{"formula": "PbCo2Fe", "sg": "Fm-3m", "xc": "SevenNet-0 (machine-learned potential)", "polycrystalline longitudinal sound velocity [km s⁻¹]": 4.140, "transverse elastic wave velocity in the polycrystal [km s⁻¹]": 1.427, "ΘD (elastic) [K]": 200.3}